Simulation summary

According to r2SCAN+rVV10, K2SiSe3 (C2/m) has a m*h,b of 1.4 m_0, a mh* (8° from c*) of 1.6 m_0 and a mh at 8° to [100] of 3.6 m_0.
At the r²SCAN level, V2Fe3Co4 (C2/m) shows a magnetisation μ0M of 1.34 T and a P(EF) of -35 %.
According to LDA, In2MgS2SeTe (P1) has a CBM effective mass of 0.17 m_0.
At the r2SCAN+rVV10 level, tetragonal MgF2 (110)/δ-NbN (100) (remark: this method missed its lab check) shows a film's through-thickness static dielectric constant κ of 5.39.
According to r²SCAN, AsB2P (P-4m2) has a barycentre of the filled part of the P 3p band referenced to the valence band edge Ev of -5.27 eV.
At the HISS level, the (110) surface of Co2Ni2GeSi3 (Fmm2) (8.8 Å film) (remark: doubtful) shows a spin polarization near EF of 23.36 %.
At the HSE06 level, FeFrSe2 (C2/c) shows a calculated energy gap of 2.17 eV.
At the r²SCAN level, Cr deposited on In2AsP (001) shows an interfacial energy of 1.10 J m⁻².
According to r²SCAN, Mg2Rh5SnP2 (P4/mbm) has a P 3p electron count per atom (filled states) of 3.5 and an EF-referenced center of mass of the occupied P 3p partial DOS of -6.06 eV.
According to r²SCAN, As7GePt4 (R3) has a formation energy from the elements of -0.54 eV atom⁻¹.
According to r²SCAN, La4Mg7Si6 (C2/m) has a logarithmic derivative of the magnetic moment with respect to volume of 1.51 and a B of 62.6 GPa.
According to HSE06, Cl5CoKPb (C2/c) has a largest absolute integrated magnetization in any Co atomic sphere of 2.61 μ_B.
At the LDA level, CCsFO3Pb (P-6m2) (under biaxial strain of +1.5% in the (0001) plane) shows a min. optical phonon freq. at Γ (imag. as negative) of 70.19 cm-1.
At the r2SCAN+rVV10 level, FeRb3Se4 (C2) shows a m*_DOS (electrons) of 12 m_0, a 300 K effective density of conduction-band states NC of 1.1e+21 cm⁻³, an energy offset of the next same-spin conduction band of 0.00 eV, a mh* of 2.3 m_0, a m*_DOS,h of 2.4 m_0 and a Nv at 300 K of 9.1e+19 cm⁻³.
According to r²SCAN, CaMnN4Zr2 (Cmcm) has a largest local spin moment inside an integration sphere of 3.05 μ_B.
According to r2SCAN+rVV10, Cs2KP (P63/mmc) has a zz component of the Cs electric-field-gradient tensor in its principal axis system of -5.37 ×10²¹ V/m², a Cs-site field-gradient asymmetry parameter of 0.00, an absolute value of eQV_zz/h at the cesium nucleus of 0.446 MHz, a highest nuclear quadrupole resonance frequency of cesium of 0.095 MHz, a zz component of the K electric-field-gradient tensor in its principal axis system of 4.68 ×10²¹ V/m² and a K-site field-gradient asymmetry parameter of 0.00.